Calculated properties

cubic Cu4PtSc (F-43m) by r2SCAN meta-GGA → enthalpy of formation -0.4 eV per atom
triclinic C15H18O4S (P-1) by r2SCAN+rVV10 → enthalpy of formation -0.2 eV per atom
trigonal UMgNaCl6 (P-31c) by r2SCAN+U → enthalpy of formation -2.2 eV per atom
O3-ScNaO2 by r2SCAN meta-GGA → enthalpy of formation -3.1 eV per atom